First-principles data

InCuSiS4 (space group I-4), P at the Si position, defect formation energy minimized over growth conditions
functional: r2SCAN with HSE06 band edges
remark: further charges may be stable
defect formation energy E^f for a mid-gap Fermi level: 0.67 eV

Li3Ni2Fe2O8 (space group P-1)
functional: r2SCAN+U shifted to the HSE06 gap
calculated onset–gap separation (E_onset − E_gap): 0.73 eV
direct absorption onset at α = 10 μm⁻¹: 2.28 eV
α_dir(589 nm): 4.4 per μm
ideal solar cell efficiency for a 0.5 μm thick absorber with direct absorption only: 14.3 %

Ga3ZnSr4 (space group Imm2)
functional: DFT (r2SCAN)
Sr 4d contribution to N(E_F) in states per eV per Sr atom: 0.79
Zn 3d contribution to N(E_F) in states per eV per Zn atom: 0.009
Ga 4s contribution to N(E_F) in states per eV per Ga atom: 0.021
Ga 4p contribution to N(E_F) in states per eV per Ga atom: 1.01

Ca2Au3ZnGa4 (space group P-4m2)
functional: DFT (r2SCAN)
DOS at the Fermi level (SOC included): 0.40 per eV per atom

PbAl2Te4 (space group P4/nbm)
functional: AMSET without the carriers' screening of phonons (r2SCAN's bands fitted to HSE06's, with spin-orbit coupling)
μ_e (AMSET, 600 K): 39 cm²/Vs
maximum n-type power factor at 600 K (AMSET): 3.6 μW/(cm K²)
AMSET-predicted Seebeck coefficient α at 600 K for 10¹⁹ cm⁻³ electron doping: -226 uV/K
maximum figure of merit zT under electron doping at 600 K using an assumed lattice thermal conductivity: 0.18
second-best-axis μ_n at 600 K computed with AMSET: 40 cm²/Vs
Fröhlich scattering rate for electrons in the pristine material at 600 K: 219.9 per ps

SrMg2P2O8 (space group P-3)
functional: DFT (r2SCAN)
incompressibility: 81 GPa

AmZnCsTe3 (space group Cmcm)
functional: r2SCAN+rVV10
DOS at the Fermi level (SOC included): 0.51 per eV per atom

Fe2Al13 (space group P-1)
functional: DFT (r2SCAN)
average Bader volume per Fe atom: 19.4 Å^3
average Bader volume per Al atom: 14.2 Å^3

HfZrO4 (space group Pc), La on Hf's site next to W on Hf's site, an ordered alloy
functional: hybrid DFT (HSE06)
metastable (3-/2-) charge transition level above the VBM: 5.04 eV
metastable (3-/2-) charge transition level below the CBM: 0.54 eV

MgPd4Zn3 (space group P4/mmm)
functional: DFT (r2SCAN)
heat of formation: -0.63 eV/atom

Pt(100) deposited on GeS(100)
functional: r2SCAN+rVV10
minimum distance across the interface d_min: 2.32 Å
interfacial dipole: 1.62 eV

rippite (NbKSi2O7)
functional: DFT (r2SCAN)
remark: signs depend on the cell's orientation
piezoelectric modulus d15: -1.0 pC/N
piezoelectric modulus d31: 1.7 pC/N
piezoelectric modulus d33: -13.0 pC/N

amorphous Hf60Al35Ta5 oxide
functional: DFT (r2SCAN)
remark: a learned potential made the glass
ε(0): 17.072

GaPdRhTi (space group I-4m2)
functional: DFT (r2SCAN)
calculated energy gap: 0.00 eV

SnBi2CaO6 (space group R3)
functional: hybrid DFT (HSE06)
calculated minimum vertical band gap: 4.266 eV

NbCu3TeSe3 (space group R3m)
functional: DFT (r2SCAN)
elastic stiffness constant C11: 66.9 GPa
elastic stiffness constant C12: 18.9 GPa
elastic stiffness constant C13: 25.0 GPa
elastic stiffness constant C33: 69.4 GPa
elastic stiffness constant C44: 28.7 GPa
elastic stiffness constant C14: 3.4 GPa

Mg4Au2Ga (space group R-3m)
functional: DFT (r2SCAN)
unscreened Drude plasma frequency ħω_p: 6.35 eV
smallest eigenvalue of the unscreened plasma frequency tensor: 5.60 eV
lowest volume plasmon energy E_p: 11.02 eV
plasmonic quality factor −ε_1/ε_2 at 633 nm: 1.2
opaque-surface solar absorptance α_sol: 21 %
luminous transmittance of a 10 nm thick film: 20 %

In2BPBi2 (space group I-4m2)
functional: DFT (r2SCAN)
density: 6.818 g/cm3
mean nearest-neighbour distance: 2.525 Å
lattice parameter a: 4.216 Å
c-axis lattice parameter: 18.90 Å
mean interatomic distance between boron and its 4 nearest neighbouring atoms: 2.476 Å

V5GeSi2 (space group I4/mcm)
functional: DFT (r2SCAN)
3p orbital population per Si atom (occupied states): 3.0
centroid of the occupied Si 3p PDOS (E_F = 0): -4.21 eV

LuCo2CmO6 (space group Pmc21)
functional: r2SCAN+U
abs(C_Q) for Co: 16.7 MHz
position of the highest-frequency peak in the cobalt NQR spectrum: 3.31 MHz

Sc5CuGa4 (space group P4/mmm)
functional: DFT (r2SCAN)
Cu-site V_zz: 1.14 ×10²¹ V/m²
η of the EFG at Cu: 0.00
abs(C_Q) for Cu: 6.06 MHz
position of the highest-frequency peak in the copper NQR spectrum: 3.03 MHz

Ga2MgSr (space group Pnma)
functional: DFT (r2SCAN)
avg. Bader charge (Sr): 1.36 e
avg. Bader charge (Mg): 1.38 e
avg. Bader charge (Ga): -1.37 e

Ga8Pt3Ca3 (space group C2/m)
functional: DFT (r2SCAN)
minimum Pt–Ga interatomic distance: 2.53 Å
minimum Ca–Ga interatomic distance: 2.98 Å

Au2EuSi2 (1 0 3) (space group I4/mmm), Au-terminated, with Si beneath
functional: DFT (r2SCAN)
E_vac − E_F: 4.21 eV

CoMoSrP2 (space group I-4m2)
functional: DFT (r2SCAN)
largest spin magnetic moment in an atom-centered sphere: 1.15 Bohr magnetons

C11H18CdO10 (space group P-1)
functional: r2SCAN+rVV10
heat of formation: -0.65 eV/atom

Ir3RhSr2As4 (space group P-4m2)
functional: DFT (r2SCAN)
density: 10.2 g/cm3

ordered GaAs0.75P0.25 (space group P-43m)
functional: DFT (r2SCAN)
upper limit of the phonon spectrum: 357 cm^-1
highest zone-centre LO frequency: 355 cm^-1
arithmetic mean of the phonon frequencies: 198 cm^-1
Debye temp. (from avg. phonon frequency): 381 K
maximum phonon gap width Δω_max: 60 cm^-1
ZPE: 36.9 meV/atom

LaBaIO6 (space group P312)
functional: DFT (r2SCAN)
ΔE_hull: 93 meV/atom
E_coh: 4.69 eV/atom
density: 5.16 g/cm3
formation energy with SOC: -1.981 eV/atom

NbZr5B5 (space group C2/m)
functional: MACE-MPA-0 (machine-learned potential)
Voigt–Reuss–Hill shear modulus: 82.38 GPa
Young's modulus E in the Hill approximation: 208.9 GPa
highest Γ-point phonon frequency of the simulation cell: 469.5 cm^-1
Poisson's ratio (Hill): 0.268
polycrystalline P-wave velocity: 6.624 km/s
isotropic aggregate V_S: 3.729 km/s

CuLi3S2 (space group Ibam)
functional: r2SCAN shifted to the HSE06 gap
direct absorption onset at α = 1 μm⁻¹: 3.65 eV
calculated onset–gap separation (E_onset − E_gap): 0.56 eV
direct absorption onset at α = 10 μm⁻¹: 4.23 eV
α_dir(589 nm): 0.00 per μm
ideal solar cell efficiency for a 0.5 μm thick absorber with direct absorption only: 1.2 %

hexagonal GeO2, P at the Ge position paired with Si at the Ge position
functional: hybrid DFT (HSE06)
remark: P_Ge–Si_Ge(-1) has rearranged away from the named sites; the host may rearrange around P_Ge–Si_Ge(-1); the host may rearrange around P_Ge(-1)
binding energy E_b (Fermi level at the conduction band minimum, positive means attraction): 0.02 eV